crystal & symmetry & system & method & remark & result & expt. \\
\hline
SrAg$_{2}$Se$_{2}$ & I4/mmm & - & N12 & - & bulk elastic modulus 55 GPa & - \\
TaCo$_{4}$Au & F$\bar{4}$3m & in the ferromagnetic phase & hybrid DFT (HSE06) & - & theoretical band gap 0.00 eV & - \\
Cd2V2O7 & C2/m & - & an optimally tuned hybrid (PBE-based, with a spin-orbit correction) & - & theoretical difference between the minimum direct gap and the fundamental gap with the optimally tuned hybrid functional 0.25 eV & - \\
Rh$_{5}$CuAl$_{6}$ & Immm & (001) face, film thickness 12.8 Å & hybrid DFT (HSE06) & - & theoretical band gap 0.00 eV & - \\
BaSnS$_{2}$ & P2$_{1}$/c & (010) face, BaS-terminated, with Sn beneath & r2SCAN+rVV10 & - & isotropic part of the surface stress tensor (positive for tension) 0.4 N/m & - \\
TiF$_{4}$ & P$\bar{1}$ & - & hybrid DFT (HSE06) & - & theoretical band gap 7.35 eV & - \\
GaNbO$_{4}$ & I$\bar{4}$ & - & MACE-MPA-0+D3(BJ) (machine-learned potential) & - & lowest Γ-point phonon frequency excluding acoustic modes (imaginary reported as negative) 84.76 cm^-1 & - \\
CdC$_{12}$N$_{2}$H$_{10}$Br$_{2}$ & P$\bar{1}$ & (01$\bar{1}$) face, H-terminated, with Br beneath, from the bulk band edges & r2SCAN+rVV10 & - & surface electron affinity χ 3.46 eV & - \\
SrGe$_{2}$O$_{5}$ & C2/c & - & DFT (r2SCAN) & - & Froehlich coupling parameter of the electron polaron 1.74; electron polaron binding energy 116 meV; electron polaron mass 0.49 m_e; hole polaron coupling constant (Froehlich alpha) 5.29; polaron binding energy for holes 376 meV; average LO phonon energy 65 meV & - \\
VFe$_{14}$Si & Cmmm & - & DFT (r2SCAN) & - & net magnetization 2.09 Bohr magnetons per atom & - \\
Ni3Cu & C2/m & (001) surface, ending in Ni over Ni and Ni & DFT (r2SCAN) & - & WF 4.58 eV & - \\
TlSmSe2 & R-3m & - & r2SCAN+rVV10 & 4f levels left out & theoretical smallest valence-to-conduction band separation at the same k-point 2.26 eV; theoretical band gap including spin-orbit coupling 1.31 eV; theoretical min. direct gap (incl. SOC) 2.09 eV & - \\
Fd-3m TiW(100) [bcc (100)] on Pnnm OsAs2(101) & - & - & r2SCAN+rVV10 with HSE06 band edges & this method failed a lab check: a barrier's change between two metals on one substrate & n-type Schottky barrier height 0.55 eV; p-type Schottky barrier height 0.70 eV & - \\
MgSiO$_{3}$ & R32 & - & PET-OMat-S (machine-learned potential) & - & lowest Γ-point phonon frequency excluding acoustic modes (imaginary reported as negative) 218.3 cm^-1; average lattice thermal conductivity at 300 K 14.07 W/mK; κ$_{L}$ perpendicular to c at 300 K 12.34 W/mK; c-axis κ$_{lat}$ at 300 K 17.54 W/mK; mean κ$_{lat}$ of the monoisotopic crystal at T = 300 K 14.22 W/mK & MgSiO3 (enstatite, Pbca): thermal conductivity 4.47 W/(m K) (293 K), thermal conductivity 4.34 W/(m K) (293 K) \\
half-Heusler TiPtSn & - & - & DFT (r2SCAN) & - & 11 component of the elastic stiffness tensor in Voigt notation 220 GPa; 12 component of the elastic stiffness tensor in Voigt notation 117 GPa; 44 component of the elastic stiffness tensor in Voigt notation 72.4 GPa & - \\
ErCoO$_{3}$ perovskite & - & - & r2SCAN+U & - & one-dimensional rms displacement of Er atoms at 298 K 0.059 Å; one-dimensional rms displacement of Co atoms at 298 K 0.049 Å; one-dimensional rms displacement of O atoms at 298 K 0.066 Å & - \\